Calculated properties

Calculations on SiO<sub>2</sub> [P6<sub>3</sub>22] with GGA-PBEsol yield a conventional cell volume (Z = 4) of 190.7 Å³. With DFT-LDA, we obtain for Zr2N [R-3m] a conventional cell volume (hexagonal axes) of 140.9 Å³ and a number of atoms in the cell of 9. Calculations on Mg<sub>3</sub>Hg<sub>3</sub>Se<sub>2</sub>Te<sub>4</sub> [P3m1] with PET-MAD-S 1.6 (machine-learned potential) yield a conventional cell volume of 386.1 Å³ and a number of atoms in the cell of 12. Calculations on K<sub>2</sub>RbSc<sub>3</sub>Te<sub>6</sub> [Cm] with GGA-PBEsol yield a conventional cell volume (Z = 2) of 767.3 Å³ and a volume per atom of 31.97 Å³. With HSE, we obtain for Mg3Hf2TiZr3Pd3 [Cmm2] a conventional cell volume (Z = 2) of 468.4 Å³ and a volume per atom of 19.52 Å³. With SOGGA, we obtain for MgZrAuIn [F-43m] a conventional cell volume (Z = 4) of 313.7 Å³ and a volume per atom of 19.61 Å³. Calculations on Cu<sub>2</sub>HgO<sub>3</sub> [R-3m] with DFT-LDA yield a conventional cell volume (hexagonal axes) of 199.9 Å³ and a number of atoms in the cell of 18. With DFT-LDA, we obtain for B1 InN a conventional cell volume (8 atoms) of 100.0 Å³. With SevenNet-0 (machine-learned potential), we obtain for SnGeC14 [Amm2] a conventional cell volume of 226.0 Å³, a number of formula units Z of 2 and a volume per atom of 7.064 Å³. Calculations on Pt<sub>2</sub>PbGa<sub>2</sub> [P6<sub>3</sub>/mmc] with MACE-MPA-0 (machine-learned potential) yield a conventional cell volume (10 atoms) of 201.6 Å³ and a volume per atom of 20.16 Å³. With rVV10, we obtain for HfZrS<sub>2</sub>Se<sub>2</sub> [Cm] a conventional cell volume of 586.8 Å³ and a number of atoms in the cell of 24. With SevenNet-0 (machine-learned potential), we obtain for ZnZrPbO<sub>5</sub> [P-1] a conventional cell volume of 214.8 Å³ and a number of formula units Z of 2. With r²SCAN+D3(BJ), we obtain for AlPSeS<sub>2</sub> [C2/m] a conventional cell volume (20 atoms) of 476.1 Å³. With r²SCAN+rVV10, we obtain for HfVGa [Imma] a conventional cell volume (12 atoms) of 200.3 Å³. With PET-OMat-S (machine-learned potential), we obtain for ZnAl<sub>4</sub>As<sub>4</sub>S [R3m] a conventional cell volume (hexagonal axes) of 689.0 Å³, a number of atoms in the cell of 30 and a volume per atom of 22.96 Å³. Calculations on Co<sub>4</sub>RhGa<sub>8</sub> [P4/mmm] with r²SCAN yield a conventional cell volume of 183.0 Å³, a number of atoms in the cell of 13 and a volume per atom of 14.08 Å³. Calculations on V2MoAu [P4/mmm] with vdW-DF-cx yield a conventional cell volume of 58.92 Å³ and a number of atoms in the cell of 4. Calculations on CuPt-ordered InGaP<sub>2</sub> [R3m] with MACE-MPA-0 (machine-learned potential) yield a conventional cell volume (hexagonal axes) of 286.6 Å³ and a number of atoms in the cell of 12. Calculations on Ga<sub>2</sub>Te<sub>5</sub> [C2/m] with r²SCAN+D4 yield a conventional cell volume of 453.9 Å³ and a number of atoms in the cell of 14. With rigid-ion Morse (force field), we obtain for BaSrSnTiO<sub>6</sub> [F-43m] a conventional cell volume of 523.2 Å³ and a number of formula units Z of 4. Calculations on M-fergusonite LuNbO<sub>4</sub> with r²SCAN yield a conventional cell volume of 284.6 Å³ and a number of formula units Z of 4. With AM05, we obtain for Rb2PbCdI6 [P4/mmm] a conventional cell volume of 470.0 Å³ and a number of atoms in the cell of 10. Calculations on MoW<sub>2</sub>Pt<sub>12</sub> [I4/m] with PET-MAD-S 1.6 (machine-learned potential) yield a conventional cell volume (Z = 2) of 457.1 Å³. Calculations on Al2Se3 [Cmc21] with PET-OMat-S+D3(BJ) (machine-learned potential) yield a conventional cell volume of 453.2 Å³ and a number of atoms in the cell of 20.